Crystal & Symmetry & Method & Result \\
\hline
rhombohedral InGa$_5$P$_6$ & No. 146 & PET-OMat-S (machine-learned potential) & volume of the unit cell (hexagonal axes, 36 atoms) 782.8 Å³ \\
tetragonal Hf$_2$Au$_2$H & No. 115 & r²SCAN & volume of the unit cell (5 atoms) 79.00 Å³; volume per atom 15.80 Å³ \\